{"compound": "Ag₂MnF₆", "space_group": "No. 136", "method": "r2SCAN+SOC", "silver orbital moment m_orb for S ∥ c [μ_B]": 0.006, "Ag orbital moment for magnetization along the a axis [μ_B]": 0.008, "Mn orbital moment for magnetization along the a axis [μ_B]": -0.022}
{"compound": "Cu₃PSe₃S", "space_group": "No. 8", "method": "DFT-HSE06", "computed energy gap [eV]": 1.48}
{"compound": "YWN₃", "space_group": "No. 11", "system": "T = 300 K", "method": "DFT-r2SCAN", "median group speed of heat-carrying modes in the direction of best heat conduction [km s⁻¹]": 2.5, "τ_median of heat carriers along the axis of largest κ [ps]": 9.0}
{"compound": "SrNb₆Sn₆", "space_group": "No. 191", "method": "DFT-r2SCAN", "average imaginary part of the interband relative permittivity (800–2500 nm)": 39}
{"compound": "MgMn(CO₃)₂", "space_group": "No. 148", "system": "T = 600 K", "method": "r2SCAN+U", "third-order anharmonic force in classically sampled thermal configurations as a percent of the harmonic force": 17, "4ph percentage of the scattering rate of heat-carrying modes": 18, "percentage of lattice thermal conductivity from wave-like tunnelling": 13}
{"compound": "Li₄MnSbO₆", "space_group": "No. 5", "method": "r2SCAN+U", "net spin moment [μB/atom]": 0.00}
{"compound": "MgHg₂Zn₃Te₆", "space_group": "No. 156", "method": "DFT-HSE06", "electron effective mass [mₑ]": 0.09}
{"compound": "Nb₄MoIr₅", "space_group": "No. 123", "system": "Ir-193 Mossbauer data", "method": "DFT-r2SCAN", "⟨δ⟩ relative to Ir metal [mm/s]": 1.08}
{"compound": "ZrAgSn", "space_group": "No. 189", "method": "N12", "remark": "doubtful", "density of electronic states g(E) within roughly 0.2 eV on either side of the Fermi level [states/eV per atom]": 0.612}
{"compound": "ZnAs₂", "space_group": "No. 98", "method": "DFT-r2SCAN", "frequency of the strongest Raman-active phonon [cm-1]": 229, "Raman peak area percent (strongest line)": 46, "scattering efficiency of the most intense Raman band [×10⁻⁹ per cm per sr]": 35000, "differential Raman cross section per unit volume summed over all lines [×10⁻⁹ per cm per sr]": 77000, "directionally averaged high-frequency permittivity": 14.28}
{"compound": "triclinic K₂Mo₄O₁₃", "method": "DFT-r2SCAN", "C45 [GPa]": -3.9, "C46 [GPa]": -4.1, "C56 [GPa]": 3.0}
{"compound": "La2ScMg6", "space_group": "P6/mmm", "method": "DFT-r2SCAN", "real part ε1 of the complex permittivity for 633 nm light": -10, "imaginary part of the dielectric constant at a wavelength of 633 nm": 17}